Calculated properties

Experiment gives CeB6 (Pm-3m) a C44 of 81 GPa (CsCl-type).
Q: What does DFT (LDA) give for CeB6 (Pm-3m)?
A: The elastic modulus C33 is 525 GPa, the elastic modulus C44 is 78.6 GPa and the elastic modulus C66 is 78.6 GPa.

Task: estimate the vdW-DF-cx result for half-Heusler HfNiSn (F-43m).
Answer: elastic modulus C33 263 GPa, elastic modulus C44 77.9 GPa and elastic modulus C66 77.9 GPa

Q: What does hybrid DFT (HSE06) give for Y3Ni2Ag (P4/mmm)?
A: The elastic modulus C33 is 132.1 GPa, the elastic modulus C44 is 29.14 GPa, the Poisson's ratio νH in the Hill approximation is 0.300, the aggregate compressional wave velocity VP is 4.391 km/s, the polycrystalline shear wave velocity is 2.345 km/s and the Debye characteristic temperature from elastic data is 283.6 K.

Task: estimate the vdW-DF-cx result for CsMgIrCl6 (P312).
Answer: elastic modulus C33 31.14 GPa, elastic modulus C44 7.63 GPa, Poisson's ratio νH in the Hill approximation 0.332, aggregate compressional wave velocity VP 3.101 km/s, polycrystalline shear wave velocity 1.555 km/s and Debye characteristic temperature from elastic data 168.5 K

Task: estimate the DFT-PBEsol result for SrYZn2Ga2 (P-3m1).
Answer: elastic modulus C33 77.13 GPa, elastic modulus C44 32.23 GPa, direction-averaged ωp 3.859 eV, free-carrier plasma energy in the ab plane 4.122 eV, c-axis Drude plasma frequency 3.269 eV and bulk resistivity × MFP, directional mean 19.46 10⁻¹⁶ Ω m²

Q: What does DFT (r2SCAN) give for trigonal Pb3Nb2TiO9 (P-3m1) (constrained to the Ba3Nb2TiO9 lattice)?
A: The elastic modulus C33 is 217.4 GPa, the elastic modulus C44 is 69.97 GPa, the Poisson's ratio νH in the Hill approximation is 0.345, the aggregate compressional wave velocity VP is 5.290 km/s, the polycrystalline shear wave velocity is 2.572 km/s and the Debye characteristic temperature from elastic data is 361.8 K.

Measurements on SiC (3C, F-43m) find a Debye temperature of 1200 K. Measurements on SiC (phase not stated) find a Poisson's ratio of 0.17 (ceramic grade SiC-1) and a transverse speed of sound of 7600 m/s, or 7.6 km/s (ceramic, 1.8% porosity). Measurements on SiC (α, P63mc) find a longitudinal speed of sound of 12200 m/s, or 12.2 km/s (ceramic).
Q: What does DFT (LDA) give for SiC (P3m1)?
A: The elastic modulus C33 is 554.3 GPa, the elastic modulus C44 is 131.2 GPa, the Poisson's ratio νH in the Hill approximation is 0.178, the aggregate compressional wave velocity VP is 11.92 km/s, the polycrystalline shear wave velocity is 7.463 km/s and the Debye characteristic temperature from elastic data is 1122 K.

Q: What does DFT-PBEsol give for hexagonal Zr6CuAs2 (P-62m)?
A: The elastic modulus C33 is 196.2 GPa, the elastic modulus C44 is 81.18 GPa, the Poisson's ratio νH in the Hill approximation is 0.278, the aggregate compressional wave velocity VP is 5.512 km/s, the polycrystalline shear wave velocity is 3.057 km/s and the Debye characteristic temperature from elastic data is 379.2 K.

Task: estimate the hybrid DFT (HSE06) result for tetragonal Ru2CoAl3 (I4/mmm).
Answer: elastic modulus C33 393.9 GPa, elastic modulus C44 134.1 GPa and Poisson's ratio νH in the Hill approximation 0.240

Task: estimate the hybrid DFT (HSE06) result for TaNb2W4Mo (R-3m).
Answer: elastic modulus C33 412.7 GPa, elastic modulus C44 121.4 GPa, Poisson's ratio νH in the Hill approximation 0.343, aggregate compressional wave velocity VP 5.095 km/s, polycrystalline shear wave velocity 2.491 km/s and Debye characteristic temperature from elastic data 327.9 K

Experiment gives Ca3Fe2Si3O12 (Ia-3d) a C44 of 85 GPa (andradite, garnet, single crystal, 298 K, 96 mol% andradite).
Task: estimate the PBE+U result for cubic Ca3Fe2Si3O12 (Ia-3d).
Answer: elastic modulus C33 247 GPa, elastic modulus C44 72.3 GPa and elastic modulus C66 72.3 GPa

Task: estimate the DFT-PBEsol result for rhombohedral BaCaIrGa (R3m).
Answer: elastic modulus C33 21.66 GPa, elastic modulus C44 4.63 GPa, direction-averaged ωp 2.277 eV, free-carrier plasma energy in the ab plane 2.295 eV, c-axis Drude plasma frequency 2.240 eV and bulk resistivity × MFP, directional mean 33.52 10⁻¹⁶ Ω m²

Q: What does vdW-DF3-opt2 give for rock salt ytterbium monoselenide?
A: The elastic modulus C33 is 155 GPa, the elastic modulus C44 is 29.6 GPa and the elastic modulus C66 is 29.6 GPa.

Task: estimate the hybrid DFT (HSE06) result for hexagonal Zr6CoIn2 (P-62m).
Answer: elastic modulus C33 181.4 GPa, elastic modulus C44 56.62 GPa and Poisson's ratio νH in the Hill approximation 0.287

Q: What does DFT-PBEsol give for Mo2BSi (P63/mmc)?
A: The elastic modulus C33 is 299.3 GPa, the elastic modulus C44 is 224.9 GPa, the Poisson's ratio νH in the Hill approximation is 0.303, the aggregate compressional wave velocity VP is 7.171 km/s, the polycrystalline shear wave velocity is 3.809 km/s and the Debye characteristic temperature from elastic data is 541.3 K.

Task: estimate the optB88-vdW result for scheelite zirconium germanate.
Answer: elastic modulus C33 301 GPa, elastic modulus C44 73.0 GPa and elastic modulus C66 97.0 GPa

Q: What does GFN1-xTB (tight binding) give for Zr3S2Se4 (R3) (remark: doubtful: it relaxed to a cell whose proportions differ from the given one's by over 8%)?
A: The elastic modulus C33 is 54.56 GPa, the elastic modulus C44 is 7.80 GPa and the Poisson's ratio νH in the Hill approximation is 0.328.

Q: What does DFT-PBEsol give for tetragonal Cd3WN4 (I-42m)?
A: The elastic modulus C33 is 164.5 GPa, the elastic modulus C44 is 46.69 GPa, the Poisson's ratio νH in the Hill approximation is 0.368, the aggregate compressional wave velocity VP is 4.788 km/s, the polycrystalline shear wave velocity is 2.191 km/s and the Debye characteristic temperature from elastic data is 297.9 K.

Task: estimate the DFT-PBEsol result for tetragonal TiVCu2Ge4 (P4mm).
Answer: elastic modulus C33 213.0 GPa, elastic modulus C44 97.09 GPa, Poisson's ratio νH in the Hill approximation 0.246, aggregate compressional wave velocity VP 5.769 km/s, polycrystalline shear wave velocity 3.350 km/s and Debye characteristic temperature from elastic data 457.9 K

Task: estimate the DFT (r2SCAN) result for hexagonal TiPtGa (P63/mmc).
Answer: elastic modulus C33 249.1 GPa, elastic modulus C44 42.33 GPa, Poisson's ratio νH in the Hill approximation 0.338, aggregate compressional wave velocity VP 4.830 km/s, polycrystalline shear wave velocity 2.388 km/s and Debye characteristic temperature from elastic data 321.9 K

Task: estimate the DFT-PBEsol result for tetragonal Ti5InAl4 (P4/mmm).
Answer: elastic modulus C33 165.4 GPa, elastic modulus C44 108.6 GPa, Poisson's ratio νH in the Hill approximation 0.258, aggregate compressional wave velocity VP 6.669 km/s, polycrystalline shear wave velocity 3.809 km/s and Debye characteristic temperature from elastic data 497.0 K

Task: estimate the PBE0 result for Ti2GaN MAX phase.
Answer: elastic modulus C33 324 GPa, elastic modulus C44 134 GPa and elastic modulus C66 136 GPa

In experiments on Pb (Fm-3m), the C44 is 14.98 GPa (fcc, single crystal, 296 K).
Task: estimate the vdW-DF3-opt2 result for cubic lead (Pb) (Fm-3m).
Answer: elastic modulus C33 51.9 GPa, elastic modulus C44 19.1 GPa and elastic modulus C66 19.1 GPa

Task: estimate the DFT-PBE result for MnV2O4 (Fd-3m).
Answer: elastic modulus C33 200 GPa, elastic modulus C44 41.5 GPa and elastic modulus C66 41.5 GPa